DFT results

r2SCAN run on ZrNbAl6 (P4/mmm) finished: unit cell volume (8 atoms) = 132.7 Å³